First-principles data

r2SCAN predicts that cubic Co₂₃B₆ (space group #225) has a magnetization M of 1.19 μB per atom.

PBE gives hexagonal ZrTaSe₃ (space group #182) a magnetization M of 0.00 μB per atom.

r2SCAN predicts that monoclinic SrCa₂Hf₃N₆ (space group #12) has a magnetization M of 0.00 μB per atom.

r2SCAN+rVV10 gives monoclinic K₃GdAs₂S₈ (space group #15) (remark: the magnetic order is undecided) a magnetization M of 0.50 μB per atom.

BEEF-vdW gives hexagonal Sm₃Sc₃Pd₂Pt (space group #189) (remark: 4f moments left out) a magnetization M of 0.00 μB per atom.

r2SCAN gives cubic perovskite KBiO3 (space group Pm-3m) a magnetization M of 0.00 μB per atom.

r2SCAN gives cubic MgPb₃ (space group #221) a magnetization M of 0.00 μB per atom.

PBE predicts that orthorhombic Li₆Y₃Si₅ (space group #71) has a magnetization M of 0.00 μB per atom.

PBE predicts that cubic VMn₂Rh (space group #225) has a magnetization M of 1.05 μB per atom.

r2SCAN+rVV10 gives orthorhombic lead bromide iodide (space group #62) a magnetization M of 0.00 μB per atom.

r2SCAN predicts that tetragonal GdPd₂Bi (space group #139) has a magnetization M of 0.00 μB per atom.

r2SCAN+rVV10 predicts that orthorhombic ScHf₂Os₃Si₃ (space group #38) has a magnetization M of 0.00 μB per atom.

r2SCAN+rVV10 predicts that monoclinic CsFeSnS₄ (space group #8) has a magnetization M of 0.00 μB per atom.

r2SCAN gives cubic thallium(I) hexafluorophosphate (space group #205) a magnetization M of 0.00 μB per atom.

HSE06 predicts that trigonal Li₂MgS₂ (space group #164) has a magnetization M of 0.00 μB per atom.

r2SCAN+rVV10 predicts that rhombohedral tungsten sulfoselenide (space group #160) has a magnetization M of 0.00 μB per atom.

r2SCAN gives rhombohedral Lu₃Pt₄ (space group #148) a magnetization M of 0.00 μB per atom.

r2SCAN+U predicts that NiMnO2 (space group Fd-3m) has a magnetization M of 0.00 μB per atom.

HSEsol gives HT-Li₃InBr₆ a magnetization M of 0.00 μB per atom.

r2SCANh predicts that Ca2LaH7 (space group P3m1) has a magnetization M of 0.00 μB per atom.

r2SCAN predicts that triclinic RbK₃ZnO₃ (space group #1) has a magnetization M of 0.00 μB per atom.

r2SCAN predicts that cubic TiIr₃B (space group #221) (remark: the magnetic order is undecided) has a magnetization M of 0.00 μB per atom.

r2SCAN+U predicts that rhombohedral Ag₂Mn₃Cl₈ (space group #166) has a magnetization M of 0.00 μB per atom.

r2SCAN gives cubic PdSnS (space group #198) a magnetization M of 0.00 μB per atom.